DFT-r2SCAN predicts that the a-ZrO2/AlNi interface (remark: a learned potential made the glass) has a work function of the metal surface exposed by separating the interface of 4.20 eV and an unrelaxed work of adhesion of 2.18 J/m2.

HSEsol gives ordered Ag5Ge0.125Si0.875O4 [Cm] a formation energy of -0.87 eV per atom.

DFT-r2SCAN predicts that Dy3NS3 [Pnma] has a C44 of 49.9 GPa, a C55 of 44.7 GPa and a C66 of 25.4 GPa.

DFT-r2SCAN gives Heusler Co2HfAl an ε2^inter(3 eV) of 15 and an ε2^inter(5 eV) of 14.

DFT-r2SCAN predicts that Sc6OsTe2 [P-62m] has an average Bader volume of Sc of 13.7 Å³, an average Bader volume of Os of 41.3 Å³ and an average Bader volume of Te of 38.2 Å³.

r2SCAN shifted to the HSE06 gap+SOC gives Cs3IrH6 [Fm-3m] a threshold energy for direct absorption of 10 per micrometer of 5.17 eV, a direct optical absorption coefficient α at λ = 589 nm of 0.00 per μm and an ideal solar cell efficiency η (thickness L = 0.5 μm, direct absorption) of 0.0 %.

DFT-r2SCAN predicts that Ca2CoIr3 [R-3m] has a nearest-neighbour Co–Ir distance of 2.59 Å and a nearest-neighbour Ca–Ir distance of 3.04 Å.

rev-vdW-DF2 predicts that HfZrAu2 [P4mm] has a volume of 19.6 Å3/atom.

DFT-r2SCAN gives La3YIn2 [Pmc21] a reflectance at 450 nm of 54 %, a reflectance at 550 nm of 58 %, a reflectance at 633 nm of 60 % and a reflectance at 650 nm of 60 %.

PBE0 gives P on Si's site next to P on Si's site in Si2N2O [Cmc21] (remark: some electrons of P_Si–P_Si(-4) may be the host's own; P_Si–P_Si(-4) may not be converged) an E(2-/4-) - E_VBM of 6.69 eV.

r2SCAN+rVV10 gives lutetium replacing manganese in Heusler Co2MnGa [Fm-3m] (1 in 8) an average DOS within approximately ±0.4 eV of the Fermi level of 0.781 states/eV per atom, a near-EF spin polarization of 9.67 %, a cell spin magnetic moment of 30.89 Bohr magnetons and a largest local magnetic moment (spin contribution) of 3.095 Bohr magnetons.

BEEF-vdW predicts that NbAu2 [I4/mmm] has an average DOS within approximately ±0.2 eV of the Fermi level of 0.801 states/eV per atom and a ⟨vF⟩ of 3.295 10⁵ m/s.